Simulation summary

Compound & Method & Unit-cell volume [Å³] & Number of atoms in the cell \\
\hline
rocksalt scandium mononitride & r²SCAN & 91.60 & 8 \\